First-principles data

crystal; space group; case; method; cutoff frequency for 50% of the phonon heat transport [cm^-1]; cutoff frequency for 90% of the phonon heat transport [cm^-1]
NaZnHP2O7; P-1; at 300 K; r²SCAN; 56; 244
tetragonal KYCu2O4; P4/mmm; 600 K; r²SCAN; 89; 303
Hf3O3N2; Cm; at 300 K; r²SCAN; 55; 150
orthorhombic IO2F; P212121; 300 K; r2SCAN+rVV10; 48; 292